First-principles data

Q: What does r²SCAN+rVV10 give for tetragonal BaSr3S4 [P4/mmm, #123] (at T = 300 K)?
A: The median heat-carrier MFP is 47 nm, the median heat-carrier speed is 2.4 km s⁻¹ and the median lifetime of heat-carrying phonons is 18 ps.

Task: estimate the r²SCAN with HSE06 band edges result for Si at the P position (SiP) in zinc-blende gallium(III) phosphide [F-43m, #216] (growth conditions giving the lowest defect formation energy).
Answer: formation energy (EF = Eg/2) 0.43 eV

Q: What does r2SCAN give for cubic Mo3Zn2N [P4_132, #213]?
A: The interband imaginary permittivity ε″ at 0.5 eV is 91, the interband imaginary permittivity ε″ at 0.75 eV is 92, the interband imaginary permittivity ε″ at 1 eV is 58, the interband imaginary permittivity ε″ at 1.25 eV is 39, the interband imaginary permittivity ε″ at 1.5 eV is 25 and the interband imaginary permittivity ε″ at 2 eV is 23.

Q: What does r2SCAN give for orthorhombic LaCuZn2 [Cmcm, #63]?
A: The bulk modulus B is 74 GPa.

Q: What does r2SCAN give for cubic Eu3Ni6Si2 [Im-3m, #229]?
A: The unsigned quadrupole coupling constant (QCC) of Ni is 10.4 MHz, the highest ν_NQR(Ni) is 5.23 MHz, the silicon electric field gradient (Vzz) is 0.53 ×10²¹ V/m² and the asymmetry parameter of the electric field gradient at Si is 0.00.

Task: estimate the LDA result for Br at the S position (BrS) in trigonal Ba3SSe2 [P-3m1, #164] (on 1 of 4 sublattice sites) (remark: doubtful: it includes the strain energy of another functional's geometry).
Answer: substitution energy E_sub 0.18 eV

Task: estimate the r2SCAN result for VAlB [Cmcm].
Answer: interband imaginary permittivity ε″ at 0.5 eV 14, interband imaginary permittivity ε″ at 0.75 eV 13, interband imaginary permittivity ε″ at 1 eV 11, interband imaginary permittivity ε″ at 1.25 eV 11, interband imaginary permittivity ε″ at 1.5 eV 14 and interband imaginary permittivity ε″ at 2 eV 24

Q: What does r2SCAN give for EuGe2-type calcium disilicide?
A: The calcium electric field gradient (Vzz) is 1.26 ×10²¹ V/m², the asymmetry parameter of the electric field gradient at Ca is 0.00, the unsigned quadrupole coupling constant (QCC) of Ca is 1.24 MHz, the highest ν_NQR(Ca) is 0.266 MHz, the silicon electric field gradient (Vzz) is -2.08 ×10²¹ V/m² and the asymmetry parameter of the electric field gradient at Si is 0.00.

Q: What does LDA give for trigonal CsK2I3 [P-3m1, #164]?
A: The average electron effective mass is 0.32 m₀.

Q: What does r²SCAN + spin-orbit coupling give for conduction electrons in orthorhombic magnesium chromate(VI) [Cmcm, #63]?
A: The 300 K Seebeck coefficient when doped to 1e+18 carriers per cubic centimeter is -657 uV/K, the 300 K Seebeck coefficient when doped to 1e+19 carriers per cubic centimeter is -459 uV/K, the 300 K Seebeck coefficient when doped to 1e+20 carriers per cubic centimeter is -268 uV/K and the 300 K Seebeck coefficient when doped to 1e+21 carriers per cubic centimeter is -121 uV/K.

Q: What does r2SCAN give for rhombohedral Cr4Co8Al3Ge [R-3m, #166]?
A: The ρλ product along the least favorable axis is 25.6 ×10⁻¹⁶ Ω m² and the transport spin polarisation is 100 %.

Q: What does evGW0 give for orthorhombic gallium sesquisulfide [Imm2, #44]?
A: The calculated bandgap is 3.22 eV.
Experimentally, Ga2S3 (α) has a band gap of 3.42 eV (77 K, transmission and reflectivity).